yttrium aluminum sulfide (Y₃AlS₆) (Cmc2₁) | r2SCAN | volume of the conventional unit cell 914.4 Å³ | number of formula units Z 4
CaGaN (P42/mmc) | SCAN+rVV10 | unit cell volume (Z = 2) 100.4 Å³ | volume per atom 16.74 Å³
HfN₅Nb₂TaZr (Imm2) | SevenNet-0 (machine-learned potential) | unit-cell volume (20 atoms) 229.3 Å³
cesium strontium antimonide (CsSrSb) (P4/nmm) | r²SCAN+rVV10 | unit-cell volume (Z = 2) 283.0 Å³
sodium barium phosphide (Na₄BaP₂) (R-3m) | PBEsol | unit-cell volume (hexagonal axes, Z = 3) 521.2 Å³
B2 HfRu | optB88-vdW | volume of the conventional unit cell (Z = 1) 33.92 Å³
Sr-Y-In compound SrY₅In₃ (P6₃/mcm) | r2SCAN | conventional cell volume (Z = 2) 530.1 Å³
zirconium titanium selenide (ZrTiSe₄) (P2/m) | r²SCAN+rVV10 | unit cell volume 143.1 Å³ | number of formula units Z 1